Q: What does AM05 give for ZrCu$_3$ (#194)?
A: The volume of the conventional unit cell is 112.8 Å³ and the number of atoms in the cell is 8.